Computed values

Crystal & Space group & Functional & Result \\
\hline
tetragonal pentaniobium trisilicide & I4/mcm & r2SCAN & cell volume V 511.4 Å³; number of formula units Z 4 \\
MgTi3N4 & Pm-3m & r2SCAN & cell volume 76.24 Å³; number of atoms in the cell 8; volume per atom 9.530 Å³ \\
La2AlRu3 & R-3m & PET-OMat-S (machine-learned potential) & conventional cell volume (hexagonal axes) 346.6 Å³; number of formula units Z 3 \\
trigonal AlAsGaN & P3m1 & PBEsol & volume of the unit cell (4 atoms) 65.96 Å³ \\
monoclinic TaNbMoSi6 (tantalum niobium molybdenum silicide) & P2 & r2SCAN+SOC & unit-cell volume 126.8 Å³; number of atoms in the cell 9; volume per atom 14.09 Å³ \\
C39H31NO4S & P1 & r2SCAN+rVV10 & unit cell volume 741.8 Å³; number of atoms in the cell 76; volume per atom 9.760 Å³ \\
NaLuO2 & R-3m & r2SCAN & volume of the unit cell (hexagonal axes) 157.3 Å³; number of formula units Z 3 \\
tetragonal Ir-Cu-Al compound IrCuAl & I4mm & r2SCAN & unit cell volume (Z = 2) 78.22 Å³ \\
tetragonal In3AlSb4 (indium aluminum antimonide) & I-42m & PET-OMAD-S (machine-learned potential) & volume of the conventional unit cell 529.1 Å³; number of formula units Z 2 \\
tetragonal Ge2La2N2PdPt & P-4m2 & r2SCAN & volume of the unit cell (8 atoms) 141.0 Å³ \\
tetragonal Nd-Ni-Cd compound Nd2Ni2Cd & P4/mbm & r2SCAN & cell volume V 213.5 Å³; number of atoms in the cell 10 \\
BeAl2O4 & Fd-3m & r2SCAN & unit cell volume (Z = 8) 455.3 Å³ \\
tetragonal ordered SrHf0.5Zr0.5O3 & P4/mcc & PBE & volume of the conventional unit cell 281.6 Å³; number of atoms in the cell 20; volume per atom 14.08 Å³ \\
orthorhombic MgCd2ZnSe4 (magnesium cadmium zinc selenide) & Pmm2 & PET-MAD-S 1.6+D3(BJ) (machine-learned potential) & unit cell volume 208.6 Å³; number of formula units Z 1; volume per atom 26.08 Å³ \\
triclinic In2O3S3Si2 & P1 & r2SCAN & unit cell volume 172.2 Å³; number of formula units Z 1 \\
rhombohedral Pb5STe4 & R3m & r2SCAN & unit-cell volume (hexagonal axes) 1300 Å³; number of formula units Z 3; volume per atom 43.35 Å³ \\
orthorhombic TaNbC2 (tantalum niobium carbide) & Pmm2 & PBEsol & unit cell volume 45.30 Å³; number of formula units Z 1; volume per atom 11.32 Å³ \\
tetragonal ScZn2Ge3 (scandium zinc germanide) & I4/mmm & r2SCAN & cell volume (24 atoms) 447.4 Å³ \\
C8H32N4O16P4 & P-1 & r2SCAN+rVV10 & unit cell volume 541.4 Å³; number of formula units Z 1 \\
monoclinic ordered Si0.5Ge0.5 & Cm & PBE & conventional cell volume (12 atoms) 263.4 Å³ \\
rhombohedral CdSe2Te3Zn4 & R3m & Stillinger-Weber (force field) & volume of the unit cell (hexagonal axes) 812.1 Å³; number of formula units Z 3 \\
cubic Zr-Pd-In compound ZrPd2In & Fm-3m & PBEsol & unit cell volume 278.8 Å³; number of atoms in the cell 16 \\
tetragonal Fe4HfSi3 (iron hafnium silicide) & P4/mmm & r2SCAN & cell volume (8 atoms) 90.98 Å³ \\
ZnMgSeTe & P3m1 & RPBE & unit cell volume 118.6 Å³; number of formula units Z 1; volume per atom 29.65 Å³ \\